DFT results

Ca₂ScIr₇P₃ (#8); r²SCAN; D(E_F) with spin-orbit interaction 0.55 per eV per atom; spin-orbit-corrected cohesive energy E_coh 5.71 eV atom⁻¹
Ti₂Pt₃Cu₂ (#12); r²SCAN; D(E_F) with spin-orbit interaction 0.48 per eV per atom; spin-orbit-corrected cohesive energy E_coh 5.32 eV atom⁻¹